Calculated properties

Calculations on Sr₃Al intermetallic [Pnma] with r2SCAN yield an energy above hull of 43 meV/atom, a cohesive energy of 2.33 eV/atom, a states at Fermi level of 0.33 per eV per atom, an unenhanced Sommerfeld coefficient of 3.16 mJ/(mol K²) and a density of 2.75 g/cm³.